compound & symmetry & system & theory & remark & result \\
\hline
Ge4SeTe3 & Cm & neutral Ge-on-Te antisite (site 2 of 3), 32-atom cell & DFT (PBEsol) & - & average outward relaxation of the first-neighbor shell around the defect -0.223 Å; largest host-atom relaxation distance 0.298 Å \\
YRhAuCd & Pmmm, No. 47 & - & DFT (PBEsol) & - & formation energy -0.52 eV per atom \\
Mg$_6$PtAu & R$\bar{3}$m, No. 166 & - & r2SCAN meta-GGA & - & mean Bader atomic volume of magnesium 6.8 Å^3; mean Bader atomic volume of platinum 52.9 Å^3; mean Bader atomic volume of gold 49.7 Å^3 \\
double perovskite Sr$_2$YbSbO$_6$ & - & (0 1 0) facet, O-terminated, with O and SrO beneath & r2SCAN meta-GGA & - & outward relaxation of surface O atoms relative to the slab center -0.34 Å \\
CdZnTe2 & I-42d & Li on Zn's site & r2SCAN+rVV10 with HSE06 band edges & - & charge-state transition level (0/-) referenced to the VBM 0.05 eV; charge-state transition level (0/-) under the CBM 1.83 eV \\
LiBO$_2$ & I$\bar{4}$2d, No. 122 & - & r2SCAN meta-GGA & - & maximum phonon frequency 1211 1/cm; zone-center wavenumber ν$_{LO}$ of the highest longitudinal mode 1211 1/cm; ⟨ω$_{ph}$⟩ 613 1/cm; Debye characteristic temperature from the first moment of the phonon spectrum 1176 K; largest phonon DOS gap 0 1/cm; vibrational energy at 0 K 114.1 meV atom⁻¹ \\
Ca$_2$RhF$_8$ & C2/m, No. 12 & - & r2SCAN meta-GGA & - & pressure coefficient of the band gap dE_g/dP -10.9 meV/GPa; theoretical dE_g/d ln V 0.78 eV; theoretical volume deformation potential of the minimum direct band gap 0.51 eV; relative change in magnetic moment per unit volumetric strain, (dM/M)/(dV/V) 0.05; bulk modulus −V(∂P/∂V) 71.1 GPa \\
AgMnTaS$_4$ & Imma, No. 74 & - & r2SCAN meta-GGA & - & silver 4d occupation number per atom 9.7; Ag 4d-band center vs. E$_F$ (occupied states) -3.98 eV; manganese 3d occupation number per atom 5.3; Mn 3d-band center vs. E$_F$ (occupied states) -3.25 eV; tantalum 5d occupation number per atom 3.5; sulfur 3p occupation number per atom 4.8 \\
Ti$_5$VC$_4$ & C2/m, No. 12 & - & r2SCAN meta-GGA & - & colour parameter L* 74; color coordinate a* 3; CIELAB b* (+ yellow, − blue) 2; C*$_{ab}$ 3 \\
MgCuAs & P4/nmm & - & r2SCAN + spin-orbit coupling & The undoped crystal's own electrons and holes change the coefficient by 10 μV/K or more up to 10¹⁹ per cm³ at 300 K, up to 10²⁰ at 600 K and up to 10²⁰ at 900 K, and the second set's often at heavier doping and lower temperature too. Those values hang on the gap, and on giving electrons and holes the same relaxation time. r2SCAN usually makes a gap too narrow. HSE06 gives these bands a gap of 0.16 eV & thermoelectric power of the undoped crystal at 300 K with density-of-states scattering 98 μV K⁻¹; thermoelectric power of the undoped crystal at 600 K with density-of-states scattering 63 μV K⁻¹; thermoelectric power of the undoped crystal at 900 K with density-of-states scattering 49 μV K⁻¹ \\
MnFeGe & Pmmn, No. 59 & - & LDA (VWN) & - & magnetic moment 1.63 μB/atom \\
CaCuF4 & I4/mcm & at 300 K & r2SCAN meta-GGA & - & κ$_{lat}$ (a axis) 5.0 W/m·K; lattice thermal conductivity κ$_l$ in the b direction 5.0 W/m·K; lattice part of the thermal conductivity along c 5.4 W/m·K \\